[r2SCAN meta-GGA] Ca₂LaNi₂ (C2/c, No. 15): energy above hull = 88 meV/atom, cohesive energy = 3.56 eV/atom, states at Fermi level = 0.70 per eV per atom, unenhanced Sommerfeld coefficient = 8.30 mJ/(mol K²), density = 4.33 g/cm³
[r2SCAN meta-GGA] MnPd₃Au (C2/c, No. 15): energy above hull = 12 meV/atom, cohesive energy = 4.12 eV/atom, states at Fermi level = 0.37 per eV per atom, unenhanced Sommerfeld coefficient = 4.35 mJ/(mol K²), density = 12.29 g/cm³, formation energy with spin-orbit coupling = -0.329 eV/atom
[r2SCAN meta-GGA] MnPt3Al (C2/c): energy above hull = 71 meV/atom, cohesive energy = 5.55 eV/atom, states at Fermi level = 0.33 per eV per atom, unenhanced Sommerfeld coefficient = 3.85 mJ/(mol K²), density = 15.03 g/cm³, formation energy with spin-orbit coupling = -0.744 eV/atom
[r²SCAN+rVV10] Ba2PdPaS5 (Cmc21): energy above hull = 72 meV/atom, cohesive energy = 5.31 eV/atom, states at Fermi level = 0.26 per eV per atom, unenhanced Sommerfeld coefficient = 5.49 mJ/(mol K²), density = 5.60 g/cm³, formation energy with spin-orbit coupling = -1.852 eV/atom